{"compound": "Ag1 F8 W1", "space_group": "P21, #4", "method": "r2SCAN+U", "net magnetic moment [μB per formula unit]": 0.00}
{"compound": "Hf1 Ir6 Ni1", "space_group": "P4/mmm, #123", "method": "r2SCAN", "remark": "the magnetic order is undecided", "net magnetic moment [μB per formula unit]": 0.00}